Computed values

Task: estimate the HSE06 + spin-orbit coupling result for monoclinic ZnInGaTe2Se2 in C2.
Answer: undoped Seebeck coefficient along the best-conducting direction at 900 K -168 uV/K, intrinsic thermopower along the second most conductive direction at 900 K -548 uV/K and Seebeck coeff. (intrinsic, 3rd most conductive direction, 900 K) -778 uV/K

Task: estimate the r2SCAN + spin-orbit coupling result for orthorhombic Ba2BiInS5 in Cmc21.
Answer: thermopower S (undoped, T = 900 K) -178 uV/K

Task: estimate the r2SCAN + spin-orbit coupling result for Ag2MgSnTe4 in I-42m (remark: The undoped crystal's own electrons and holes change the coefficient by 10 μV/K or more up to 10¹⁹ per cm³ at 600 K and up to 10¹⁹ at 900 K, and the second set's often at heavier doping and lower temperature too. Those values, of which some even have their sign reversed, hang on the gap, and on giving electrons and holes the same relaxation time. r2SCAN usually makes a gap too narrow. HSE06 gives these bands a gap of 0.64 eV).
Answer: thermoelectric power of the undoped crystal parallel to the a axis at room temperature -289 uV/K, thermoelectric power of the undoped crystal parallel to the a axis at 600 K -156 uV/K, thermoelectric power of the undoped crystal parallel to the a axis at 900 K -93 uV/K, undoped c-axis Seebeck coefficient at room temperature -319 uV/K, undoped c-axis Seebeck coefficient at 600 K -115 uV/K and undoped c-axis Seebeck coefficient at 900 K -1 uV/K

Q: What does r2SCAN + spin-orbit coupling give for triclinic Ba3(PSe4)(PO4) in P-1?
A: The undoped Seebeck coefficient along the best-conducting direction at 900 K is -237 uV/K, the intrinsic thermopower along the second most conductive direction at 900 K is -749 uV/K and the Seebeck coeff. (intrinsic, 3rd most conductive direction, 900 K) is 189 uV/K.

Task: estimate the r2SCAN + spin-orbit coupling result for monoclinic RhSbP in P21/c (remark: The undoped crystal's own electrons and holes change the coefficient by 10 μV/K or more up to 10¹⁸ per cm³ at 600 K and up to 10¹⁹ at 900 K, and the second set's often at heavier doping and lower temperature too. Those values hang on the gap, and on giving electrons and holes the same relaxation time. r2SCAN usually makes a gap too narrow. HSE06 gives these bands a gap of 0.71 eV).
Answer: Seebeck coeff. (intrinsic, 3rd most conductive direction, 300 K) 398 uV/K, Seebeck coeff. (intrinsic, 3rd most conductive direction, 600 K) 3 uV/K and Seebeck coeff. (intrinsic, 3rd most conductive direction, 900 K) -63 uV/K

Q: What does r2SCAN + spin-orbit coupling give for orthorhombic BaLaCuSeS2 in Cmcm?
A: The thermopower S (undoped, T = 900 K) is -586 uV/K.

Task: estimate the HSE06 + spin-orbit coupling result for orthorhombic Ba4RhSbO8 in Cmmm.
Answer: thermopower S (undoped, T = 900 K) -841 uV/K

Q: What does r2SCAN + spin-orbit coupling give for β-gold monoselenide (remark: The undoped crystal's own electrons and holes change the coefficient by 10 μV/K or more up to 10²⁰ per cm³ at 300 K, up to 10²⁰ at 600 K and up to 10²⁰ at 900 K, and the second set's often at heavier doping and lower temperature too. Those values, of which some even have their sign reversed, hang on the overlap, and on giving electrons and holes the same relaxation time. r2SCAN can close a real gap. HSE06 gives these bands a gap of 0.15 eV)?
A: The thermopower S (undoped, T = 300 K) is -25 uV/K, the thermopower S (undoped, T = 600 K) is -32 uV/K and the thermopower S (undoped, T = 900 K) is -33 uV/K.

Task: estimate the HSE06 + spin-orbit coupling result for monoclinic Cu2HgSiTe2Se2 in C2.
Answer: undoped Seebeck coefficient along the best-conducting direction at 600 K -136 uV/K, undoped Seebeck coefficient along the best-conducting direction at 900 K -196 uV/K, intrinsic thermopower along the second most conductive direction at 600 K -426 uV/K, intrinsic thermopower along the second most conductive direction at 900 K -311 uV/K, Seebeck coeff. (intrinsic, 3rd most conductive direction, 600 K) -541 uV/K and Seebeck coeff. (intrinsic, 3rd most conductive direction, 900 K) -289 uV/K

Task: estimate the HSE06 + spin-orbit coupling result for rhombohedral ZrNI (zirconium nitride iodide) in R-3m.
Answer: thermoelectric power of the undoped crystal parallel to the a axis at 600 K 110 uV/K, thermoelectric power of the undoped crystal parallel to the a axis at 900 K 46 uV/K, undoped c-axis Seebeck coefficient at 600 K 788 uV/K and undoped c-axis Seebeck coefficient at 900 K 529 uV/K

Task: estimate the HSE06 + spin-orbit coupling result for orthorhombic LiBaGe2 in Pnma.
Answer: thermopower S (undoped, T = 300 K) 1 uV/K, thermopower S (undoped, T = 600 K) 1 uV/K and thermopower S (undoped, T = 900 K) 3 uV/K

Task: estimate the r2SCAN + spin-orbit coupling result for monoclinic RhSnTe in P21/c (remark: The undoped crystal's own electrons and holes change the coefficient by 10 μV/K or more up to 10¹⁸ per cm³ at 300 K, up to 10¹⁹ at 600 K and up to 10²⁰ at 900 K, and the second set's often at heavier doping and lower temperature too. Those values hang on the gap, and on giving electrons and holes the same relaxation time. r2SCAN usually makes a gap too narrow. HSE06 gives these bands a gap of 0.49 eV).
Answer: undoped Seebeck coefficient along the best-conducting direction at room temperature 229 uV/K, undoped Seebeck coefficient along the best-conducting direction at 600 K 82 uV/K, undoped Seebeck coefficient along the best-conducting direction at 900 K 57 uV/K, intrinsic thermopower along the second most conductive direction at room temperature -66 uV/K, intrinsic thermopower along the second most conductive direction at 600 K 41 uV/K and intrinsic thermopower along the second most conductive direction at 900 K 20 uV/K

Task: estimate the r2SCAN + spin-orbit coupling result for monoclinic Be2Ge2AsP3 in C2 (remark: The undoped crystal's own electrons and holes change the coefficient by 10 μV/K or more up to 10¹⁸ per cm³ at 900 K, and the second set's often at heavier doping and lower temperature too. Those values hang on the gap, and on giving electrons and holes the same relaxation time. r2SCAN usually makes a gap too narrow. HSE06 gives these bands a gap of 1.44 eV).
Answer: thermopower S (undoped, T = 600 K) 73 uV/K and thermopower S (undoped, T = 900 K) 73 uV/K

Q: What does HSE06 + spin-orbit coupling give for tetragonal Hf2Pt2GaSb in I-42d?
A: The thermoelectric power of the undoped crystal parallel to the a axis at 900 K is -53 uV/K and the undoped c-axis Seebeck coefficient at 600 K is 59 uV/K.

Task: estimate the r2SCAN + spin-orbit coupling result for Ag3In(AsO4)2 in C2/m (remark: The undoped crystal's own electrons and holes change the coefficient by 10 μV/K or more up to 10¹⁸ per cm³ at 600 K and up to 10¹⁹ at 900 K, and the second set's often at heavier doping and lower temperature too. Those values, of which some even have their sign reversed, hang on the gap, and on giving electrons and holes the same relaxation time. r2SCAN usually makes a gap too narrow. HSE06 gives these bands a gap of 2.00 eV).
Answer: undoped Seebeck coefficient along the best-conducting direction at 600 K -608 uV/K, undoped Seebeck coefficient along the best-conducting direction at 900 K -424 uV/K, intrinsic thermopower along the second most conductive direction at 600 K -628 uV/K, intrinsic thermopower along the second most conductive direction at 900 K -430 uV/K, Seebeck coeff. (intrinsic, 3rd most conductive direction, 600 K) -611 uV/K and Seebeck coeff. (intrinsic, 3rd most conductive direction, 900 K) -423 uV/K

Task: estimate the r2SCAN + spin-orbit coupling result for monoclinic Sr6Se5 in C2/m (remark: The undoped crystal's own electrons and holes change the coefficient by 10 μV/K or more up to 10¹⁸ per cm³ at 300 K, up to 10²⁰ at 600 K and up to 10²⁰ at 900 K, and the second set's often at heavier doping and lower temperature too. Those values, of which some even have their sign reversed, hang on the gap, and on giving electrons and holes the same relaxation time. r2SCAN usually makes a gap too narrow. HSE06 gives these bands a gap of 0.71 eV).
Answer: undoped Seebeck coefficient along the best-conducting direction at room temperature -425 uV/K, undoped Seebeck coefficient along the best-conducting direction at 600 K -294 uV/K, undoped Seebeck coefficient along the best-conducting direction at 900 K -237 uV/K, intrinsic thermopower along the second most conductive direction at room temperature -636 uV/K, intrinsic thermopower along the second most conductive direction at 600 K -369 uV/K and intrinsic thermopower along the second most conductive direction at 900 K -285 uV/K